Au2NiZn5 (I4/mmm, #139) was studied in r2SCAN, where its electronic density of states N(EF) with SO coupling equals 0.25 per eV per atom. Within r2SCAN, CuSc3Te2Zr3 (P-62m, #189) is found to have an electronic density of states N(EF) with SO coupling of 0.92 per eV per atom. AuBaSn2 (Cmcm, #63) was studied in r2SCAN, where its electronic density of states N(EF) with SO coupling equals 0.30 per eV per atom. CoHf4NiP2 (Pm, #6) was studied in r2SCAN, where its electronic density of states N(EF) with SO coupling equals 0.53 per eV per atom and its spin-orbit-corrected cohesive energy E_coh equals 5.99 eV atom⁻¹. ErLiSn (P63mc, #186) was studied in r2SCAN, where its electronic density of states N(EF) with SO coupling equals 0.18 per eV per atom. Within r2SCAN, NbNi3Pt4 (I4/mmm, #139) is found to have an electronic density of states N(EF) with SO coupling of 0.71 per eV per atom and a spin-orbit-corrected cohesive energy E_coh of 5.44 eV atom⁻¹.